At the optB88-vdW level, GeSn9 [R3m] (+3% biaxial strain in the (0001) plane) shows a density of states within about 0.2 eV of the Fermi energy of 0.126 states/eV per atom.